| crystal | symmetry | case | functional | remark | single-atom lithium binding energy in the host [eV] | intercalation voltage for one added Li atom [V] |
|---|---|---|---|---|---|---|
| Mg2Hf3Se8 (magnesium hafnium selenide) | P2_13, cubic | point defect Li_i | r2SCAN+rVV10 | may include the filling of a band | 1.31 | 1.31 |